Computed values

Q: What does r2SCAN+U give for orthorhombic Ba2BiCoO5 (space group Pbcm, orthorhombic)?
A: The unit cell volume (Z = 4) is 585.7 Å³.

Q: What does PET-MAD-S 1.6 (machine-learned potential) give for triclinic InGaAu2S6 (space group P1, triclinic)?
A: The unit cell volume is 229.1 Å³, the number of formula units Z is 1 and the volume per atom is 22.91 Å³.

Q: What does HSE06 give for orthorhombic NiAuIn (space group Imma, orthorhombic)?
A: The unit cell volume is 220.8 Å³ and the number of atoms in the cell is 12.

Q: What does rVV10 give for monoclinic C10Br8N2 (space group P2_1/c, monoclinic)?
A: The unit cell volume (40 atoms) is 807.6 Å³ and the volume per atom is 20.19 Å³.

Task: estimate the PBEsol result for rhombohedral In4PAs3 (space group R-3m, rhombohedral).
Answer: unit cell volume (hexagonal axes) 527.9 Å³ and number of formula units Z 3

Task: estimate the HSE06+D3 result for CdBeS2 (space group I-42d).
Answer: unit cell volume (Z = 4) 292.3 Å³

Task: estimate the MACE-MPA-0 (machine-learned potential) result for L12 InPt3 (space group Pm-3m, cubic).
Answer: unit cell volume 66.74 Å³, number of formula units Z 1 and volume per atom 16.68 Å³

Q: What does r2SCAN give for Y3Cu4Ge4 (space group Immm)?
A: The unit cell volume (22 atoms) is 385.1 Å³.

Task: estimate the LDA result for monoclinic In5Sb2As3 (space group C2, monoclinic).
Answer: unit cell volume 599.1 Å³ and number of formula units Z 2

Q: What does PBE give for Li2TaVO6 (space group P4/m)?
A: The unit cell volume (Z = 1) is 106.9 Å³.

Task: estimate the r2SCAN result for cubic CaZr3N3H (space group Pm-3m, cubic).
Answer: unit cell volume (8 atoms) 100.2 Å³

Q: What does r2SCAN give for IrIn5 (space group Pmma)?
A: The unit cell volume is 273.8 Å³ and the number of atoms in the cell is 12.

Task: estimate the r2SCAN+D3(BJ) result for trigonal TaWS2Se2 (space group P3m1, trigonal).
Answer: unit cell volume (6 atoms) 119.9 Å³

Q: What does LDA give for trigonal TiMoSe2Te2 (space group P3m1, trigonal)?
A: The unit cell volume (Z = 1) is 134.0 Å³ and the volume per atom is 22.34 Å³.

Q: What does PBEsol give for tetragonal Ag6SnSb (space group P4/mmm, tetragonal)?
A: The unit cell volume is 146.8 Å³ and the number of atoms in the cell is 8.

Task: estimate the PET-OMAD-S (machine-learned potential) result for monoclinic ZrTiN2 (space group C2/m, monoclinic).
Answer: unit cell volume (24 atoms) 254.8 Å³

Q: What does PBEsol give for monoclinic TiTa2Se4 (space group C2/m, monoclinic)?
A: The unit cell volume is 267.0 Å³ and the number of formula units Z is 2.

Q: What does HSE06 give for monoclinic Sc2InTe2S2 (space group C2/m, monoclinic) (remark: doubtful: it relaxed to a cell whose proportions differ from the given one's by over 8%)?
A: The unit cell volume (14 atoms) is 395.5 Å³.

Q: What does PW91 give for B27-TiB?
A: The unit cell volume is 85.31 Å³ and the number of atoms in the cell is 8.

Task: estimate the r2SCAN result for hexagonal BaSmO(BO3) (space group P-6m2, hexagonal).
Answer: unit cell volume 104.2 Å³ and number of formula units Z 1

Task: estimate the PBEsol result for SiC (space group Pmma).
Answer: unit cell volume (Z = 4) 84.60 Å³

Task: estimate the r2SCAN result for scheelite CaWO4.
Answer: unit cell volume (24 atoms) 311.7 Å³

Task: estimate the OFR2 result for cubic Cs2KMoCl6 (space group Fm-3m, cubic).
Answer: unit cell volume (40 atoms) 1213 Å³

Task: estimate the r2SCAN+rVV10 result for trigonal LiMn3S4F2 (space group P-3m1, trigonal).
Answer: unit cell volume (10 atoms) 158.1 Å³

Q: What does PET-OMat-S (machine-learned potential) give for LiNbO3-type TiMnO3 (remark: not the ground state)?
A: The unit cell volume (hexagonal axes, 30 atoms) is 334.2 Å³.

Task: estimate the r2SCANh result for orthorhombic Sr15NiGe16O48 (space group Imm2, orthorhombic).
Answer: unit cell volume 1739 Å³, number of formula units Z 2 and volume per atom 10.87 Å³

Q: What does r2SCAN give for GdSc15O24 (space group Pm)?
A: The unit cell volume is 456.8 Å³, the number of formula units Z is 1 and the volume per atom is 11.42 Å³.

Q: What does PET-OMat-S (machine-learned potential) give for triclinic MgCdGe2Bi3As (space group P1, triclinic)?
A: The unit cell volume is 265.5 Å³ and the number of atoms in the cell is 8.

Task: estimate the r2SCAN result for LiLaPbSi (space group Cmcm).
Answer: unit cell volume 372.2 Å³ and number of atoms in the cell 16

Task: estimate the r2SCAN+U+rVV10 result for rhombohedral Cs2CaNiCl6 (space group R-3m, rhombohedral).
Answer: unit cell volume (hexagonal axes, Z = 6) 1672 Å³ and volume per atom 27.87 Å³

Q: What does PBE give for cubic Mg2RhH6 (space group Fm-3m, cubic)?
A: The unit cell volume is 289.4 Å³ and the number of formula units Z is 4.

Q: What does BEEF-vdW give for tetragonal Ti3W2Al (space group P4/mmm, tetragonal)?
A: The unit cell volume (Z = 1) is 97.33 Å³.